Task: estimate the r2SCAN+rVV10 result for amorphous La63Al19Hf9Y9 oxynitride with 32% N (remark: a learned potential made the glass).
Answer: vibrational entropy at 300 K 2.89 k_B per atom and zero-point energy 57.9 meV/atom

Q: What does r2SCAN+rVV10 give for amorphous germanium-silicon-selenium (50 at.% Ge, 11 at.% Si and 39 at.% Se) (remark: a learned potential made the glass)?
A: The vibrational entropy at 300 K is 4.37 k_B per atom and the zero-point energy is 32.0 meV/atom.

Task: estimate the r2SCAN+rVV10 result for melt-quenched amorphous hafnium aluminum oxynitride (Al/(Hf+Al) = 0.46, N/(N+O) = 0.5) (remark: a learned potential made the glass).
Answer: vibrational entropy at 300 K 2.10 k_B per atom and zero-point energy 78.1 meV/atom

Task: estimate the r2SCAN+rVV10 result for amorphous Ta72Zr23Nb5 oxide (remark: a learned potential made the glass).
Answer: vibrational entropy at 300 K 2.41 k_B per atom and zero-point energy 71.3 meV/atom

Task: estimate the r2SCAN+rVV10 result for amorphous Ta/Ti-doped Nb2O5 (15 cation % Ta and 7 cation % Ti) (remark: a learned potential made the glass).
Answer: vibrational entropy at 300 K 2.35 k_B per atom and zero-point energy 71.7 meV/atom

Task: estimate the r2SCAN+rVV10 result for a-Zn-Si-O (cation ratio Zn:Si = 73:27) (remark: a learned potential made the glass).
Answer: vibrational entropy at 300 K 2.48 k_B per atom and zero-point energy 73.8 meV/atom

Task: estimate the r2SCAN+rVV10 result for amorphous Ge23In6Se71 (remark: a learned potential made the glass).
Answer: vibrational entropy at 300 K 4.90 k_B per atom and zero-point energy 27.6 meV/atom

Task: estimate the r2SCAN+rVV10 result for a-Al40.1Si2.6O41.3N16 (remark: a learned potential made the glass).
Answer: vibrational entropy at 300 K 1.50 k_B per atom and zero-point energy 93.5 meV/atom

Task: estimate the r2SCAN+rVV10 result for amorphous silicon-tellurium-selenium (37 at.% Si, 40 at.% Te and 23 at.% Se) (remark: a learned potential made the glass).
Answer: vibrational entropy at 300 K 4.51 k_B per atom and zero-point energy 35.6 meV/atom

Task: estimate the r2SCAN+rVV10 result for a-Hf-Zr-La-Y-O (cation ratio Hf:Zr:La:Y = 56:20:19:5) (remark: a learned potential made the glass).
Answer: vibrational entropy at 300 K 2.56 k_B per atom and zero-point energy 63.8 meV/atom

Q: What does r2SCAN+rVV10 give for amorphous indium-germanium-selenium (12 at.% In, 16 at.% Ge and 72 at.% Se) (remark: a learned potential made the glass)?
A: The vibrational entropy at 300 K is 4.97 k_B per atom and the zero-point energy is 26.4 meV/atom.

Q: What does r2SCAN+rVV10 give for amorphous germanium-selenium-sulfur (31 at.% Ge, 33 at.% Se and 36 at.% S) (remark: a learned potential made the glass)?
A: The vibrational entropy at 300 K is 4.17 k_B per atom and the zero-point energy is 36.4 meV/atom.

Task: estimate the r2SCAN+rVV10 result for amorphous gallium-silicon-tellurium (30 at.% Ga, 11 at.% Si and 59 at.% Te) (remark: a learned potential made the glass).
Answer: vibrational entropy at 300 K 5.09 k_B per atom and zero-point energy 25.7 meV/atom

Task: estimate the r2SCAN+rVV10 result for a-Si-B-Y-O (cation ratio Si:B:Y = 36:35:29) (remark: a learned potential made the glass).
Answer: vibrational entropy at 300 K 1.85 k_B per atom and zero-point energy 101 meV/atom

Q: What does r2SCAN+rVV10 give for amorphous silver-germanium-arsenic-selenium (22 at.% Ag, 19 at.% Ge, 29 at.% As and 30 at.% Se) (remark: a learned potential made the glass)?
A: The vibrational entropy at 300 K is 5.05 k_B per atom and the zero-point energy is 24.7 meV/atom.

Task: estimate the r2SCAN+rVV10 result for amorphous As39Se48Te13 (remark: a learned potential made the glass).
Answer: vibrational entropy at 300 K 5.21 k_B per atom and zero-point energy 24.7 meV/atom

Q: What does r2SCAN+rVV10 give for a-Hf-Zr-La-Mg-O (cation ratio Hf:Zr:La:Mg = 38:29:21:12) (remark: a learned potential made the glass)?
A: The vibrational entropy at 300 K is 2.49 k_B per atom and the zero-point energy is 64.3 meV/atom.

Task: estimate the r2SCAN+rVV10 result for amorphous Al63Sr21K16 oxide (remark: a learned potential made the glass).
Answer: vibrational entropy at 300 K 2.27 k_B per atom and zero-point energy 77.0 meV/atom

Task: estimate the r2SCAN+rVV10 result for a-Si-B-Zn-K-O (cation ratio Si:B:Zn:K = 48:18:18:16) (remark: a learned potential made the glass; the cells have voids).
Answer: vibrational entropy at 300 K 2.16 k_B per atom and zero-point energy 95.2 meV/atom

Q: What does r2SCAN+rVV10 give for amorphous Ga/Zn-doped SnO2 (13 cation % Ga and 9 cation % Zn) (remark: a learned potential made the glass)?
A: The vibrational entropy at 300 K is 2.37 k_B per atom and the zero-point energy is 68.5 meV/atom.

Task: estimate the r2SCAN+rVV10 result for a-P2O5 (remark: a learned potential made the glass).
Answer: vibrational entropy at 300 K 1.88 k_B per atom and zero-point energy 105 meV/atom

Task: estimate the r²SCAN result for amorphous Fe85B10Co5 (remark: a learned potential made the glass).
Answer: vibrational entropy at 300 K 3.26 k_B per atom and zero-point energy 43.0 meV/atom

Task: estimate the r2SCAN+rVV10 result for a-Al22Si18O42N18 (remark: a learned potential made the glass).
Answer: vibrational entropy at 300 K 1.49 k_B per atom and zero-point energy 99.5 meV/atom

Q: What does r2SCAN+rVV10 give for a-HZO (Zr:Hf = 64:36) (remark: a learned potential made the glass)?
A: The vibrational entropy at 300 K is 2.32 k_B per atom and the zero-point energy is 68.0 meV/atom.

Task: estimate the r²SCAN result for amorphous cobalt-zirconium-iron-boron alloy (54 at.% Co, 20 at.% Zr, 19 at.% Fe and 7 at.% B) (remark: a learned potential made the glass).
Answer: vibrational entropy at 300 K 3.63 k_B per atom and zero-point energy 37.6 meV/atom

Task: estimate the r2SCAN+rVV10 result for a-Sn-Ga-Zn-O (cation ratio Sn:Ga:Zn = 57:33:10) (remark: a learned potential made the glass).
Answer: vibrational entropy at 300 K 2.35 k_B per atom and zero-point energy 69.0 meV/atom

Q: What does r2SCAN+rVV10 give for a-Si-Al-P-O (cation ratio Si:Al:P = 56:30:14) (remark: a learned potential made the glass)?
A: The vibrational entropy at 300 K is 1.72 k_B per atom and the zero-point energy is 102 meV/atom.

Task: estimate the r²SCAN result for a-Mo7N3 (remark: a learned potential made the glass; some cells are partly ordered).
Answer: vibrational entropy at 300 K 3.04 k_B per atom and zero-point energy 51.9 meV/atom

Task: estimate the r2SCAN+rVV10 result for amorphous Si68Al26B6 oxynitride with 45% N (remark: a learned potential made the glass).
Answer: vibrational entropy at 300 K 1.42 k_B per atom and zero-point energy 106 meV/atom

Task: estimate the r2SCAN+rVV10 result for amorphous As5Se63Te32 (remark: a learned potential made the glass).
Answer: vibrational entropy at 300 K 5.65 k_B per atom and zero-point energy 21.2 meV/atom

Task: estimate the r2SCAN+rVV10 result for a-Si-Al-Ti-O (cation ratio Si:Al:Ti = 50:40:10) (remark: a learned potential made the glass).
Answer: vibrational entropy at 300 K 1.72 k_B per atom and zero-point energy 96.6 meV/atom

Q: What does r2SCAN+rVV10 give for amorphous Si63B21Mg16 oxynitride with 22% N (remark: a learned potential made the glass)?
A: The vibrational entropy at 300 K is 1.59 k_B per atom and the zero-point energy is 107 meV/atom.